Simulation summary

At the r2SCAN meta-GGA level, Fe7Ir in I4/mmm shows a unscreened plasma energy of free electrons of 4.46 eV, a least unscreened plasma energy over polarisations of 4.36 eV, a lowest plasmon of 15.88 eV, a plasmonic quality −ε1/ε2 at 633 nm of 0.16, a sunlight absorbed by an opaque piece of 38 % and a daylight through a 10 nm film of 23 %.
At the r2SCAN meta-GGA level, Y5ZrIr6 in Immm shows a unscreened plasma energy of free electrons of 4.69 eV, a least unscreened plasma energy over polarisations of 3.72 eV, a lowest plasmon of 11.15 eV, a plasmonic quality −ε1/ε2 at 633 nm of 0.58, a sunlight absorbed by an opaque piece of 39 % and a daylight through a 10 nm film of 42 %.
According to r2SCAN meta-GGA, Sc3Hf2ZrN6 in C2/m has a unscreened plasma energy of free electrons of 6.43 eV, a least unscreened plasma energy over polarisations of 6.33 eV, a lowest plasmon of 2.47 eV, a width of clear window above plasmon of 0.43 eV, a plasmonic quality −ε1/ε2 at 633 nm of 5.4 and a sunlight absorbed by an opaque piece of 27 %.
At the r2SCAN meta-GGA level, Ti3MoGa2C2 in P3m1 shows a unscreened plasma energy of free electrons of 2.53 eV, a least unscreened plasma energy over polarisations of 1.54 eV, a lowest plasmon of 17.44 eV, a sunlight absorbed by an opaque piece of 47 %, a daylight through a 10 nm film of 22 % and a width of hyperbolic range of 0.00 eV.